Simulation summary

formula; space group; functional; computed E_onset − Eg [eV]; direct optical absorption onset E_onset at 10 μm⁻¹ [eV]; α_dir(589 nm) [per μm]; theoretical maximum power conversion efficiency of a 0.5 μm thick solar cell from direct absorption [%]
In2GaI8; C2/m; r2SCAN+rVV10 shifted to the HSE06 gap; 0.15; 0.77; 9.5; 8.3